DFT results

With GGA-PBEsol, we obtain for InGaAlAs₃ (Cm, monoclinic) a volume of the unit cell of 292.8 Å³ and a number of formula units Z of 2. Calculations on Zn₂SiO₄ (Cmc2₁, orthorhombic) with GGA-PBEsol yield a volume of the unit cell of 251.1 Å³ and a number of formula units Z of 4. Calculations on H₂SeO₄ (P2₁2₁2₁, orthorhombic) with SevenNet-l3i5+D3(BJ) (machine-learned potential) yield a volume of the unit cell of 319.6 Å³, a number of formula units Z of 4 and a volume per atom of 11.41 Å³. With LDA, we obtain for V2CO (P63/mmc) a volume of the unit cell of 70.42 Å³ and a number of atoms in the cell of 8. With rev-vdW-DF2, we obtain for WPtSe₂Te₂ (P2/m, monoclinic) a volume of the unit cell of 145.5 Å³, a number of atoms in the cell of 6 and a volume per atom of 24.25 Å³. With GGA-PBEsol, we obtain for CsAu₃Se₂ (P3̄m1, trigonal) a volume of the unit cell (6 atoms) of 177.7 Å³. Calculations on MgMnCd₂ (Fm3̄m, cubic) with r²SCAN yield a volume of the unit cell (Z = 4) of 305.0 Å³ and a volume per atom of 19.06 Å³. Calculations on CuPd3Au2Sn8 (Pm) with PET-OMat-S (machine-learned potential) yield a volume of the unit cell of 314.8 Å³ and a number of formula units Z of 1. With r²SCAN, we obtain for Pt₂Cu (R3̄m, rhombohedral) a volume of the unit cell (hexagonal axes, Z = 3) of 128.2 Å³. Calculations on Ir2In3 (P-3m1) with GGA-PBEsol yield a volume of the unit cell of 95.87 Å³ and a number of formula units Z of 1. Calculations on LiGeN (Pnma, orthorhombic) with HSE yield a volume of the unit cell (Z = 4) of 315.9 Å³. Calculations on ZrCo6Ge3Si3 (P-6m2) with MACE-MPA-0 (machine-learned potential) yield a volume of the unit cell of 165.9 Å³ and a number of atoms in the cell of 13.